First-principles data

## TiWN in I4_1md
DFT (PBEsol) results
unit cell volume: 140.7 Å³
number of atoms in the cell: 12
volume per atom: 11.73 Å³

## WMoS2Te2 in P-6m2
PBE+D3(BJ) results
unit cell volume (6 atoms): 122.6 Å³
volume per atom: 20.43 Å³

## Y3GeS2 in Immm
r2SCAN meta-GGA results
unit cell volume (Z = 2): 272.9 Å³
volume per atom: 22.74 Å³

## LuInSn2 in P4/nmm
r2SCAN meta-GGA results
unit cell volume (Z = 2): 196.7 Å³
volume per atom: 24.58 Å³

## Ti3Mn4Al in P4/mmm
r2SCAN meta-GGA results
unit cell volume: 115.7 Å³
number of formula units Z: 1

## Mn2OF5 in P1
r2SCAN+U results
unit cell volume (8 atoms): 91.68 Å³
volume per atom: 11.46 Å³

## Zr4N3O in Cmmm
TM results
unit cell volume: 192.8 Å³
number of formula units Z: 2

## Ti3Ag2B4 in P-3m1
r2SCAN meta-GGA results
unit cell volume (9 atoms): 104.5 Å³

## InSbSe2 in R-3m
r2SCAN+rVV10 results
unit cell volume (hexagonal axes): 319.8 Å³
number of formula units Z: 3

## CuNb3O8 in P21/c
revPBE results
unit cell volume: 589.4 Å³
number of atoms in the cell: 48

## Ta3MoCo2Cu2 in P4mm
EAM (force field) results
remark: doubtful: it relaxed to a cell whose proportions differ from the given one's by over 8%
unit cell volume: 115.8 Å³
number of formula units Z: 1

## SiC in P-6m2
DFT (PBEsol) results
unit cell volume (Z = 1): 17.91 Å³